Computed values

Calculations on La2Co in R-3m with r2SCAN yield a volume of the conventional unit cell (hexagonal axes) of 265.0 Å³, a number of formula units Z of 3 and a volume per atom of 29.44 Å³.

Calculations on cubic Na2S with PBEsol yield a volume of the conventional unit cell (12 atoms) of 275.5 Å³ and a volume per atom of 22.96 Å³.

Calculations on ZrSnSe4 in Cmmm with PET-OMat-S (machine-learned potential) yield a volume of the conventional unit cell of 333.6 Å³, a number of atoms in the cell of 12 and a volume per atom of 27.80 Å³.

Calculations on HgZnSTe in Pmm2 with PET-OMat-S+D3(BJ) (machine-learned potential) yield a volume of the conventional unit cell of 107.3 Å³, a number of formula units Z of 1 and a volume per atom of 26.83 Å³.

Calculations on In2Bi in P6/mmm with LDA (remark: doubtful: it relaxed to a cell whose proportions differ from the given one's by over 8%) yield a volume of the conventional unit cell of 81.66 Å³ and a number of atoms in the cell of 3.

Calculations on ordered In0.5Ga0.5Te in P4/mmm with r2SCAN yield a volume of the conventional unit cell of 111.8 Å³, a number of atoms in the cell of 4 and a volume per atom of 27.95 Å³.

Calculations on Zr2Ir7Ge in I4/mmm with PBE yield a volume of the conventional unit cell (Z = 4) of 620.0 Å³ and a volume per atom of 15.50 Å³.

Calculations on Al6Ga2Te3Se5 in Pm with LDA yield a volume of the conventional unit cell of 420.9 Å³, a number of atoms in the cell of 16 and a volume per atom of 26.31 Å³.

Calculations on Ta3Nb3Sb2 in Pmm2 with r2SCAN yield a volume of the conventional unit cell of 146.8 Å³ and a number of formula units Z of 1.

With r2SCAN, we obtain for GaZr2MoN5 in P1 a volume of the conventional unit cell (72 atoms) of 886.3 Å³.

Calculations on GdFe2Ge2 in I4/mmm with r2SCAN yield a volume of the conventional unit cell (Z = 2) of 168.9 Å³.

Calculations on Rh3In4 in R-3m with PET-OMat-S (machine-learned potential) yield a volume of the conventional unit cell (hexagonal axes, 21 atoms) of 396.0 Å³ and a volume per atom of 18.85 Å³.

Calculations on CsNa2Bi in Pmmn with PBEsol yield a volume of the conventional unit cell (8 atoms) of 318.1 Å³.

With HSEsol, we obtain for wurtzite ZnTe a volume of the conventional unit cell (Z = 2) of 111.9 Å³ and a volume per atom of 27.98 Å³.

Calculations on Li3Sr2CuSi2O8 in P21212 with r2SCAN yield a volume of the conventional unit cell of 363.5 Å³ and a number of atoms in the cell of 32.

With PET-OMat-S (machine-learned potential), we obtain for CdZnS2 in R3m a volume of the conventional unit cell (hexagonal axes, 12 atoms) of 277.1 Å³.

With r2SCAN, we obtain for Sr3Cu2Sc2O5S2 in I4/mmm a volume of the conventional unit cell of 429.2 Å³, a number of formula units Z of 2 and a volume per atom of 15.33 Å³.

Calculations on Sc6IrRh3Cu2 in Cm with PBEsol yield a volume of the conventional unit cell (Z = 2) of 391.1 Å³.

Calculations on Ca2Mn3O8 in C2/m with r2SCAN+U yield a volume of the conventional unit cell of 299.8 Å³ and a number of formula units Z of 2.

With r2SCAN, we obtain for WPtAg in I4mm a volume of the conventional unit cell of 287.3 Å³ and a number of atoms in the cell of 18.

With PBE+D3(BJ), we obtain for TiReS3Te in P3m1 a volume of the conventional unit cell (6 atoms) of 117.9 Å³ and a volume per atom of 19.66 Å³.

With PBEsol, we obtain for CsScMgF6 in P312 a volume of the conventional unit cell of 163.6 Å³ and a number of formula units Z of 1.

With HSE06, we obtain for SrCa3GeSi in P21/m a volume of the conventional unit cell (12 atoms) of 351.8 Å³.

Calculations on PtAuPdCu3 in I4/mmm with r2SCAN yield a volume of the conventional unit cell (Z = 4) of 329.6 Å³ and a volume per atom of 13.73 Å³.